Calculated properties

AM05 predicts that ZnGaSnBi3 (C2) has a volume of the conventional unit cell of 414.8 Å³ and a number of formula units Z of 2.
r2SCAN-L gives Mg4RhZn (I422) a volume of the conventional unit cell of 220.3 Å³ and a number of atoms in the cell of 12.
r²SCAN gives Mg5AgAl (C2/c) a volume of the conventional unit cell (28 atoms) of 578.5 Å³.
SevenNet-l3i5+D3(BJ) (machine-learned potential) predicts that B2NP (P-6m2) (remark: doubtful: it relaxed to a cell whose proportions differ from the given one's by over 8%) has a volume of the conventional unit cell of 45.69 Å³ and a number of formula units Z of 1.
PET-OMAD-S+D3(BJ) (machine-learned potential) gives InGaSe2 (P3m1) a volume of the conventional unit cell of 200.3 Å³ and a number of formula units Z of 2.
HSE06 gives Rb2MnI4 (I4/mmm) a volume of the conventional unit cell of 620.1 Å³ and a number of formula units Z of 2.
r²SCAN gives Ge3O8Pb (P-3m1) a volume of the conventional unit cell (Z = 1) of 130.1 Å³.
r²SCAN predicts that Ga2Na3O6Rh (C2/m) has a volume of the conventional unit cell of 249.1 Å³ and a number of formula units Z of 2.
GGA-PBEsol predicts that Zr2Ni4ZnAl (P-3m1) has a volume of the conventional unit cell (Z = 1) of 113.1 Å³.
r²SCAN gives Al4Co3Ni3Ta2 (I4/mmm) a volume of the conventional unit cell of 294.7 Å³ and a number of atoms in the cell of 24.
HSE06 predicts that Co4SnU (F-43m) has a volume of the conventional unit cell of 321.7 Å³ and a number of formula units Z of 4.
r²SCAN gives InLiZn (P-6m2) a volume of the conventional unit cell of 57.00 Å³, a number of atoms in the cell of 3 and a volume per atom of 19.00 Å³.
r²SCAN gives Nb5O23Tc3 (R3) a volume of the conventional unit cell (hexagonal axes) of 1396 Å³ and a number of atoms in the cell of 93.
GGA-PBE gives Bi2Fe6Nd3Sb3 (Pmmn) a volume of the conventional unit cell (28 atoms) of 594.7 Å³.
GGA-PBEsol gives Al2MgSe4 (I422) a volume of the conventional unit cell (14 atoms) of 319.7 Å³.
r²SCAN gives Ru4Al3In9 (P1) a volume of the conventional unit cell (16 atoms) of 336.3 Å³.
r²SCAN gives InTcZr2 (P4/mmm) a volume of the conventional unit cell (Z = 1) of 79.76 Å³.
r2SCAN+SOC gives AgW7 (C2/m) a volume of the conventional unit cell of 256.7 Å³ and a number of formula units Z of 2.
r²SCAN predicts that GaPb4Rb3 (Pmmn) has a volume of the conventional unit cell (Z = 2) of 655.7 Å³.
GGA-PBEsol gives As2In5N3 (R3m) a volume of the conventional unit cell (hexagonal axes) of 597.0 Å³ and a number of atoms in the cell of 30.
PET-OMat-S (machine-learned potential) gives MgTaPtAu (P4/nmm) a volume of the conventional unit cell of 136.1 Å³ and a number of atoms in the cell of 8.
GGA-PBE predicts that ordered In0.5Sc0.5N (C2/m) has a volume of the conventional unit cell of 197.0 Å³ and a number of atoms in the cell of 16.
rSCAN gives B11 AuTi (P4/nmm) a volume of the conventional unit cell (Z = 2) of 67.44 Å³.
Stillinger-Weber (force field) predicts that Cd3S2Se (P6_3mc) has a volume of the conventional unit cell (12 atoms) of 309.1 Å³.
rev-vdW-DF2 predicts that W3S2Te4 (P-6m2) has a volume of the conventional unit cell (9 atoms) of 212.3 Å³.
r²SCAN predicts that BaLa2S5Zn (I4/mcm) has a volume of the conventional unit cell (36 atoms) of 876.2 Å³.
RPBE predicts that α-Cr (remark: doubtful) has a volume of the conventional unit cell of 23.60 Å³ and a number of atoms in the cell of 2.
r²SCAN gives NaP2S6V (Fdd2) a volume of the conventional unit cell of 1910 Å³ and a number of formula units Z of 8.
r2SCAN+D3(BJ) predicts that WTiS4 (Imma) has a volume of the conventional unit cell of 437.2 Å³ and a number of formula units Z of 4.
HSE06 gives Cd2O4Si (C2/m) a volume of the conventional unit cell of 152.2 Å³ and a number of atoms in the cell of 14.
GGA-PBEsol gives Au2Bi2InSb (P-4m2) a volume of the conventional unit cell of 158.5 Å³ and a number of formula units Z of 1.
r2SCAN+rVV10 predicts that RbTl2SbF6 (Cm) has a volume of the conventional unit cell of 396.4 Å³ and a number of atoms in the cell of 20.